First-principles data

With DFT-r2SCAN, we obtain for YFePdAs$_2$ [P3m1] a noncollinear stabilization energy relative to the most stable collinear configuration of 0.0 meV per magnetic atom, a stabilisation energy of non-collinear magnetic order at fixed crystal structure of 0.0 meV per magnetic atom, a noncoplanar stabilization energy relative to the most stable coplanar or collinear spin configuration of 0.0 meV per magnetic atom, an energy gain ΔE of the lowest spin order identified, collinear or noncollinear, vs. the candidate's own order of 0.0 meV per magnetic atom, a resultant moment per magnetic site with spin orientations relaxed of 0.00 μ_B and a magnetization allowing for noncollinear spins of 0.00 T. With DFT-r2SCAN, we obtain for Ag$_{11}$Mg$_{11}$Fe$_3$AlO$_3$F$_{39}$ [P1] a noncollinear stabilization energy relative to the most stable collinear configuration of 21.3 meV per magnetic atom, a stabilisation energy of non-collinear magnetic order at fixed crystal structure of 16.8 meV per magnetic atom, a noncoplanar stabilization energy relative to the most stable coplanar or collinear spin configuration of 0.0 meV per magnetic atom, an energy gain ΔE of the lowest spin order identified, collinear or noncollinear, vs. the candidate's own order of 21.3 meV per magnetic atom, an angle between the nearest non-collinear spins of 121 ° and an E$_{FM}$ − E$_{min}$ (minimum over collinear and non-collinear orders) of 338 meV per magnetic atom.